Calculated properties

RbScGeS3 (space group P21/m) / r2SCAN+rVV10 / effective mass of electrons: 0.56 mₑ
Rb2NpS4 (space group I4/mmm, no. 139) / r2SCAN+rVV10 / effective mass of electrons: 5.10 mₑ
C12H16CdN2O8 (space group C2/m, no. 12), P = 6 GPa / r2SCAN+D3(BJ)-ATM / effective mass of electrons: 1.50 mₑ
Ca3Ni3PdO8 (space group R-3m, no. 166) / r2SCAN+U / effective mass of electrons: 1.00 mₑ
KCdPO4 (space group Cmcm, no. 63) / DFT (r2SCAN) / effective mass of electrons: 0.43 mₑ
InGa3Al8As12 (space group Cm, no. 8) / hybrid DFT (HSE06) (remark: doubtful) / effective mass of electrons: 0.32 mₑ
Ba2Ga2SiO7 (space group P21) / DFT (r2SCAN) / effective mass of electrons: 0.42 mₑ
ordered Cd0.8Zn0.2Se (space group I-4, no. 82), under biaxial strain of -2.4% in the (001) plane / DFT (r2SCAN) / effective mass of electrons: 0.10 mₑ
M-YNbO4 / DFT (r2SCAN) (remark: doubtful) / effective mass of electrons: 1.61 mₑ
Pb4F4I3Br (space group I4mm, no. 107) / vdW-DF3-opt1 / effective mass of electrons: 0.39 mₑ
KBiHg2F8 (space group Pmmm, no. 47) / DFT (r2SCAN) / effective mass of electrons: 1.00 mₑ
Mg2CdBr6 (space group C2/m, no. 12) / r2SCAN+D3(BJ) / effective mass of electrons: 0.40 mₑ
Pb2Ti4O9F2 (space group C2/m), +1% biaxial strain in the (010) plane / GLLB-SC / effective mass of electrons: 1.96 mₑ
YScCr2O8 (space group F222) / r2SCAN+U / effective mass of electrons: 3.90 mₑ
NaInZrBr6 (space group P-31c) / r2SCAN+rVV10 / effective mass of electrons: 1.30 mₑ
C26H10F4S4 (space group P2_1/c, no. 14), P = 1.5 GPa / HSE06+D3(BJ) / effective mass of electrons: 8.33 mₑ
Ni2SiO4 spinel / r2SCAN+U / effective mass of electrons: 3.40 mₑ
CsIn3O5 (space group Pnma, no. 62) / DFT (r2SCAN) / effective mass of electrons: 0.29 mₑ
BaGa2Ge2O8 (space group P21/c) / DFT (r2SCAN) / effective mass of electrons: 0.43 mₑ
K2Zr(AsO4)2 (space group P-3, no. 147) / DFT (r2SCAN) / effective mass of electrons: 2.10 mₑ
InAl2P2As (space group Imm2, no. 44) / DFT (r2SCAN) / effective mass of electrons: 0.34 mₑ
Ca2SnTe3 (space group Immm, no. 71) / r2SCAN+rVV10 / effective mass of electrons: 0.14 mₑ
NaGeP (space group P3m1) / MS2 / effective mass of electrons: 0.27 mₑ
PoBiBr (space group P3m1, no. 156), under uniaxial strain of +2% in the [11-20] direction / r2SCAN+rVV10 / effective mass of electrons: 0.13 mₑ